Crystal	Symmetry	Theory	Magnetic moment [μB per formula unit]
trigonal Sc2WO6	P321	HSE06	0.00
cubic BaAg	Pm-3m	r2SCAN	0.00
monoclinic FeRhO2(SO4)	C2	r2SCAN+U+rVV10	0.00
cubic KSrFe2O6	Fm-3m	r2SCAN	7.76